Computed values

caesium hexachloroniobate(V) in F-43m, No. 216 / r2SCAN / calculated energy band gap 2.58 eV
BiIn2TaO8 in Cmmm, at 600 K / r2SCAN / κ_L,a 5.3 W m⁻¹ K⁻¹ / κ_lat (b axis) 3.9 W m⁻¹ K⁻¹ / κ_L,c 7.1 W m⁻¹ K⁻¹